S4I2O15 [P1] by r²SCAN+rVV10 → distance to the next valence band 0.26 eV
cubic CrSrO3, double counting: following, bands: r2scan, kelvin: 600 by r²SCAN+DMFT at 600 K → magnetic ions' share of the states at the poorer edge of the gap by DMFT, taken as 0 if there is no gap or a wide band sets it 0.00 %
Rh2SrB2N [I4/mmm, no. 139] by DFT-LDA → density of states within about 0.2 eV of the Fermi level 0.260 states/eV per atom
Hf9C6Sb2 [C2/m, no. 12] by r2SCAN meta-GGA → largest atomic moment 0.08 μB, magnetisation 0.07 T, size of the spin polarisation at Fermi level 3 %
MoMgN2 [P63/mmc, no. 194], aluminum-on-magnesium substitution by HSE06 hybrid DFT (remark: further charges may be stable) → transition level above valence band (+1/0) 1.20 eV, transition level below conduction band (+1/0) 0.04 eV
In2ZnPt2RhZr3 [Amm2, no. 38] by r2SCAN meta-GGA → reflectance (450 nm) 53 %, reflectance (550 nm) 53 %, reflectance (633 nm) 52 %, reflectance (650 nm) 51 %
BiMg2Cs2P [P4mm, no. 99] by r²SCAN+rVV10 shifted to the HSE06 gap → calculated onset above band gap 0.27 eV, onset of direct absorption at 10 per μm 2.65 eV, direct absorption at 589 nm 2.3 per μm, efficiency of an ideal solar cell 0.5 μm thick by direct absorption 24.4 %
Al32Fe15 [P4/mmm, no. 123] by r2SCAN meta-GGA → volume 12.9 Å³ per atom
TcI2Cl2 [Immm, no. 71] by r²SCAN+rVV10 → hole mass (along b) 1.1 m_e, hole mass (along a) 2.9 m_e, hole mass (along c) 3.0 m_e
NbTa2Si3C6 [P3m1, no. 156], neutral antisite niobium on the silicon sublattice (site 1 of 3), relative to the pure elements, supercell of 36 atoms by DFT (PBEsol) → formation energy 1.12 eV
fcc Ac(110) on rhombohedral B(11-20) by r²SCAN+rVV10 with HSE06 band edges (remark: this method failed a lab check: a barrier's change between two metals on one substrate) → electron barrier 1.68 eV, hole barrier 0.370 eV
Zr3Sc [Imm2, no. 44] by r2SCAN meta-GGA → absorption of a small sphere in water (400 to 700 nm) 13 μm²/μm³, absorption of a small sphere in water (700 to 1350 nm) 4.5 μm²/μm³
Zr3Ni [P4/mmm] by r2SCAN meta-GGA → width of hyperbolic range 0.00 eV, mean interband ε2 from 800 to 2500 nm 60
FeSc2Si2 [C2/m, no. 12] by HSE06 hybrid DFT → calculated band gap 0.00 eV
AgCu3ScMg [R3m, no. 160] by HSE06 hybrid DFT → lowest optical phonon at the zone centre (negative if imaginary) 74.40 cm⁻¹
Ir3Mn [Pm-3m, no. 221] by r²SCAN+DMFT at 600 K with a fixed double counting → magnetic ions' share of the states at the poorer edge of the gap by DMFT, taken as 0 if there is no gap or a wide band sets it 0.00 %
Au2Tl2P2Se6 [C2/m, no. 12], electrons as charge carriers by r²SCAN with spin–orbit coupling (remark: The undoped crystal's own electrons and holes change the coefficient by 10 μV/K or more up to 10¹⁸ per cm³ at 900 K, and the second set's often at heavier doping and lower temperature too. Those values hang on the gap, and on giving electrons and holes the same relaxation time. r2SCAN usually makes a gap too narrow. HSE06 gives these bands a gap of 1.55 eV) → Seebeck coefficient at 900 K (doping 1e+18 per cm³) -601 μV/K, Seebeck coefficient at 900 K (doping 1e+19 per cm³) -416 μV/K, Seebeck coefficient at 900 K (doping 1e+20 per cm³) -231 μV/K, Seebeck coefficient at 900 K (doping 1e+21 per cm³) -86 μV/K
Lu3CuO6 [P-1], +2% uniaxial strain along [100] by HSE06 hybrid DFT → lattice constant a 3.542 Å, lattice constant b 5.304 Å, lattice constant c 6.749 Å, density 9.184 g/cm³, mean distance to the nearest neighbour 2.006 Å, shortest distance from O to its first shell of neighbours 1.823 Å
Cd2KCsAs2 [P4mm, no. 99] by r2SCAN meta-GGA → volume 30.5 Å³ per atom
AuCu4Dy [F-43m, no. 216] by r2SCAN meta-GGA → interband ε2 (3 eV) 12, interband ε2 (5 eV) 7.4
glassy 53.9Al2O3-20Ta2O5-26.1MgO (mol%) by r²SCAN+rVV10 (remark: a learned potential made the glass) → density 4.774 g/cm³, Young's modulus 132.461 GPa, mean coordination of the cations 4.907, mean bond length 1.892 Å, formation energy -3.136 eV/atom
TaMg2N3 [Cmc21, no. 36] by HSE06 hybrid DFT → calculated least direct gap 4.32 eV, calculated band gap with spin-orbit coupling 4.13 eV
AlCmO3 [R-3c, no. 167] by HSE06 hybrid DFT → calculated least direct gap 6.13 eV, calculated band gap with spin-orbit coupling 5.46 eV
HgTl2F8 [C2/m, no. 12] by HSE06 hybrid DFT → calculated band gap 2.67 eV
Ba3SiO [Imma, no. 74] by r²SCAN+rVV10 → density 4.99 g/cm³
WTaCaO6 [P42nm, no. 102], at T = 300 K by r²SCAN+U → median free path (heat carriers) 37 nm, median speed (heat carriers) 2.9 km/s, median lifetime (heat carriers) 10 ps
PdTe2 [Pnnm, no. 58] by r²SCAN+rVV10 → states at Fermi level with spin-orbit coupling 0.48 per eV per atom
Mn2C [I4/mcm, no. 140], same cell size and shape as Mn2B by DFT (PBEsol) → density of states within about 0.2 eV of the Fermi level 1.182 states/eV per atom, spin polarisation near the Fermi level 31.49 %, largest spin moment on one atom 0.534 μB
NaPa2WO8 [Cmmm] by r2SCAN meta-GGA → mean electron effective mass 6.40 electron masses
UO3 [C2/c] by r2SCAN meta-GGA → net magnetic moment 0.00 μB per atom
Np2BrCl5 [Pm, no. 6] by r²SCAN+U → field gradient Vzz (Br) -7.72 ×10²¹ V/m², field gradient's asymmetry (Br) 0.78, quadrupole coupling size (Br) 57.6 MHz, highest NQR line (Br) 31.6 MHz
Ga2NiMg [Cmcm, no. 63] by r2SCAN meta-GGA → shear modulus 45 GPa, Young's modulus 116 GPa